Calculated properties

SnIn<sub>2</sub>Te in I-42d; derived from DFT (r2SCAN); E<sub>g</sub> (r2SCAN starting point of G0W0) 0.13 eV